Simulation summary

At the HSE06 level, LiAg2TaSe4 (space group I-4) (-3% uniaxial strain along [100]) (remark: doubtful) shows a hole mass (harmonic mean over directions) of 0.886 m_e.
According to DD-r2SCANH with spin-orbit coupling, BaAg2SiS4 (space group I-42m) has an excess of the least direct gap over the band gap by DD-r2SCANH of 0.52 eV.
At the r2SCAN+rVV10 with HSE06 band edges level, R-3m KErS2(10-14) on P63/mmc MoTe2(0001), fit 2 (remark: 4f levels left out) shows a valence offset (film less substrate) of -0.313 eV and a conduction offset (film less substrate) of 1.68 eV.
At the PBEsol level, tetragonal K3InBr4 (space group I4/mmm, #139) ((001)-plane biaxial strain: +1.2%) shows a mean electronic relative permittivity of 3.471 and a long-wavelength refractive index (mean over directions) of 1.863.
According to HSE06, with the vacuum from r2SCAN+rVV10, the (0001) face of rhombohedral Ta2Mo2O11 (space group R-3m, #166) has a surface ionisation energy by HSE06 of 9.76 eV and a surface electron affinity by HSE06 of 5.70 eV.
According to r2SCAN, orthorhombic Cu3Ag (space group Cmmm, #65) has an interband ε2 (0.5 eV) of 26, an interband ε2 (0.75 eV) of 7.0, an interband ε2 (1 eV) of 3.1, an interband ε2 (1.25 eV) of 1.7, an interband ε2 (1.5 eV) of 1.1 and an interband ε2 (2 eV) of 5.8.
At the mBEEF level, PtSn4-type IrSn4 shows a density of states within about 0.4 eV of the Fermi level of 0.331 states/eV per atom.
According to r2SCANh, trigonal Mg3Be3Se4Te2 (space group P3m1, #156) (at the lattice parameters of Cd3Be3Se4Te2) has a theoretical smallest direct gap of 2.296 eV.